Computed values

1. orthorhombic CdZnSe2 (space group Pmc21): r²SCAN ΔEf -0.79 eV/atom
2. B2AsP (space group Pca21): r²SCAN ΔEf -0.28 eV/atom
3. monoclinic Na2UTiN4 (space group P2/m): r²SCAN ΔEf -1.20 eV/atom
4. tetragonal NiZrGeAs (space group P4/nmm): r²SCAN (remark: doubtful: it includes the strain energy of another functional's geometry) ΔEf -0.75 eV/atom
5. monoclinic CuIn2Sn2 (space group C2/c): vdW-DF3-opt2 (remark: doubtful: it includes the strain energy of another functional's geometry) ΔEf 0.01 eV/atom
6. langasite-type Sr3Ga3TaSi2O14: r²SCAN ΔEf -2.92 eV/atom
7. rhombohedral Zr2Ir3Cd2 (space group R-3m): r²SCAN ΔEf -0.59 eV/atom
8. cubic Mn2OsSn (space group F-43m): r²SCAN ΔEf 0.03 eV/atom